## RbTiTaO5 (space group Pnma)
G₀W₀@r2SCAN results
hole complexity factor (G0W0): 5.2
G0W0 hole effective mass along the lightest direction: 3.11 m_0
assured hole complexity factor (G0W0): 5.0
assured DOS mass m$_d$* for holes from G₀W₀: 15.29 m_0